compound	symmetry	case	method	remark	static dielectric constant	observed
HgCd2Se3	Cc	-	r²SCAN and r²SCAN+rVV10	-	13.9	-
RuP3O9	P-1	-	r²SCAN and HSE06	-	4.8	-
RbZnBe3F9	P-6c2	-	r2SCAN	-	4.6	-
SrCoOSe	P6_3mc	-	r²SCAN and HSE06	-	9.0	-
Mg3ZnO2S2	C2	-	PBEsol	-	8.2	-
Hg3BeS4	I-42m	-	r2SCAN	-	19.4	-
SnTe3O8	Ia-3	-	r2SCAN	-	64.5	static permittivity = 37.3 (ceramic, microwave frequency)
Ca2HfO4	Pbam	-	r²SCAN0	-	15.3	-
CaRuO3	P6_322	-	PBEsol+U	-	14.2	-
ordered Cd0.5Zn0.5S	Cm	-	r2SCAN	-	9.0	-
KTlTeSe4	Cm	+2.4% (001) biaxial strain, out-of-plane dimension fixed	PBEsol	doubtful	34.3	-
Sr3HfTi2O9	P-3m1	-	r2SCAN	-	253.0	-
tetragonal AgO	-	-	r2SCAN	-	21.7	-
CuP2	P21/c	-	r2SCAN	-	14.9	-
ScGaAl3As5	Imm2	-	r2SCAN	-	11.6	-
Y4Zr3O12	P1	-	r2SCAN	-	21.1	-